DFT results

hexagonal BaCuSb in P6_3/mmc / HSEsol / unit cell volume: 170.1 Å³ / number of formula units Z: 2
orthorhombic CoRu2B in Pnma / r2SCAN / unit cell volume: 176.2 Å³ / number of formula units Z: 4
orthorhombic CaNiGe in Pnma / r2SCAN / unit cell volume: 237.7 Å³ / number of formula units Z: 4 / volume per atom: 19.81 Å³
monoclinic ordered Sn0.2Ge0.8 in C2/m / PBE / unit-cell volume (20 atoms): 524.6 Å³
trigonal SnO2 in P-31m / r2SCANh / unit-cell volume (9 atoms): 105.6 Å³ / volume per atom: 11.73 Å³
orthorhombic Sc2GaN3 in Immm / PET-MAD-S 1.6 (machine-learned potential) / volume of the conventional unit cell (12 atoms): 129.1 Å³ / volume per atom: 10.76 Å³
cubic Ag2MgCl4 in Fd-3m / r2SCAN+rVV10 / unit cell volume (56 atoms): 1304 Å³
hexagonal RbRaBi in P6_3/mmc / r2SCAN+rVV10 / cell volume: 264.4 Å³ / number of atoms in the cell: 6
orthorhombic K2SO4 / PBEsol / unit cell volume: 430.1 Å³ / number of atoms in the cell: 28 / volume per atom: 15.36 Å³
monoclinic Cs3PSe2S in Cm / SevenNet-0 (machine-learned potential) / unit cell volume (14 atoms): 565.1 Å³ / volume per atom: 40.36 Å³
monoclinic Sr2Ni4SiGe in P2_1/m / PET-OMat-S (machine-learned potential) / conventional cell volume: 303.2 Å³ / number of formula units Z: 2 / volume per atom: 18.95 Å³
hexagonal Li3Ce2C4O12F in P6_3/mmc / PBEsol / volume of the conventional unit cell (Z = 2): 477.6 Å³ / volume per atom: 10.86 Å³
CuHg2InSe4 in Cm / r2SCAN+rVV10 / cell volume V: 423.8 Å³ / number of atoms in the cell: 16 / volume per atom: 26.49 Å³
Na5ErMo4O16 in I41/a / r2SCAN / cell volume (104 atoms): 1453 Å³ / volume per atom: 13.97 Å³
tetragonal Hf3VC2N2 in P4mm / r2SCAN / unit-cell volume: 92.75 Å³ / number of atoms in the cell: 8
hexagonal Fe3GeAs2 in P-62m / r2SCAN / cell volume (12 atoms): 179.6 Å³
tetragonal SrPdAuSi2 in I-4m2 / PBEsol / conventional cell volume: 186.8 Å³ / number of atoms in the cell: 10 / volume per atom: 18.68 Å³
tetragonal FrGaTe2 in I4/mcm / r2SCAN+rVV10 / unit cell volume (16 atoms): 608.6 Å³ / volume per atom: 38.04 Å³
trigonal Ge5Si in P3m1 / PBEsol / conventional cell volume: 133.5 Å³ / number of formula units Z: 1 / volume per atom: 22.25 Å³
tetragonal AgAlSnTe4 in I-4 / PBEsol / unit-cell volume: 447.4 Å³ / number of formula units Z: 2
NiO in Fm-3m / rev-vdW-DF2 / unit-cell volume: 72.23 Å³ / number of formula units Z: 4
tetragonal Co2Ni3Si10 in I4/mmm / GFN1-xTB (tight binding) / cell volume V: 429.7 Å³ / number of atoms in the cell: 30 / volume per atom: 14.32 Å³
trigonal Al2B2P3As in P3m1 / PBEsol / volume of the unit cell: 129.7 Å³ / number of atoms in the cell: 8
hexagonal MgTaN2 in P6_3/mmc / r2SCAN / unit cell volume: 82.48 Å³ / number of formula units Z: 2